DFT results

crystal  symmetry  theory  enthalpy of formation [eV atom⁻¹]
NbS2H  R3m, No. 160  HSE06+D3(BJ)  -1.1
cubic Laves phase LaIr2  -  revPBE+D3  -0.7
Nb2S5  C2/m, No. 12  PBEsol  -0.6
HfVTe4  P2/m, No. 10  r2SCAN+rVV10  -0.7